Simulation summary

compound & space group & functional & remark & result \\
\hline
tetragonal CdNi$_{2}$O$_{4}$ & I4$_{1}$/a, No. 88 & PBEsol+U & - & net magnetic moment per f.u. 2.00 μB \\
perovskite potassium nickel trifluoride & - & r2SCAN meta-GGA & other calculations of this phase find no net moment & magnetic moment 2.0 μB per formula unit \\